Computed values

Within r²SCAN, CsCo3F10 in Pma2 is found to have a net magnetic moment of 0.00 μB per formula unit.
Ca2FePdO4 in I4/mmm was studied in r²SCAN, where its net magnetic moment equals 0.00 μB per formula unit.
GaFe8N4 in I4/m, tetragonal was studied in HSE06 (remark: another spin order may be lower), where its net magnetic moment equals 25.94 μB per formula unit.
Within HSE06, CsClF in I4/mmm, tetragonal is found to have a net magnetic moment of 0.00 μB per formula unit.
GdTe2 in P4/nmm was studied in HSE06 (remark: other calculations of this phase find no net moment), where its net magnetic moment equals 6.90 μB per formula unit.
Within r²SCAN+rVV10, InFe2Y6 in Immm, orthorhombic (remark: the magnetic order is undecided) is found to have a net magnetic moment of 2.05 μB per formula unit.
Within PBE, CuCsO2 in Cmcm, orthorhombic is found to have a net magnetic moment of 0.00 μB per formula unit.
Within PBEsol, KReCl6 in Fm-3m (remark: another spin order may be lower) is found to have a net magnetic moment of 2.0 μB per formula unit.